r2SCAN meta-GGA predicts that δ-WN (space group P-6m2) has a cell volume (2 atoms) of 20.50 Å³. r2SCAN+D3(BJ)-ATM predicts that SrCuGa (space group P63/mmc) has a volume of the conventional unit cell of 140.1 Å³, a number of atoms in the cell of 6 and a volume per atom of 23.35 Å³. HSE06 hybrid DFT predicts that Zr6C2O (space group P-31m) has a cell volume V of 150.9 Å³ and a number of atoms in the cell of 9. PBE+U predicts that Tl3Fe2Cl9 (space group P-3m1) has a cell volume V (Z = 1) of 376.7 Å³. r2SCAN+U gives La2CoCrO6 (space group P21/c) a volume of the conventional unit cell of 229.4 Å³, a number of formula units Z of 2 and a volume per atom of 11.47 Å³. r2SCAN meta-GGA predicts that TaMoCN (space group P-6m2) has a volume of the conventional unit cell (Z = 1) of 49.20 Å³. r2SCAN+rVV10 predicts that SrPbWO6 (space group P312) has a unit cell volume of 134.3 Å³ and a number of formula units Z of 1. optB88-vdW predicts that cubic Bi2Sn2O7 has a unit cell volume of 1229 Å³ and a number of atoms in the cell of 88. DFT-LDA gives VOCl (space group Pmmn) (remark: doubtful: it relaxed to a cell whose proportions differ from the given one's by over 8%) a unit cell volume of 90.16 Å³ and a number of atoms in the cell of 6. r2SCAN meta-GGA gives NaLa3O5 (space group R-3m) a cell volume V (hexagonal axes, Z = 6) of 865.1 Å³. MS1 gives LaRu2AsP (space group I4mm) a volume of the unit cell of 180.2 Å³ and a number of formula units Z of 2. MACE-MPA-0 (machine-learned potential) predicts that CaNb2O6 (space group C2/m) has a unit cell volume (18 atoms) of 258.9 Å³.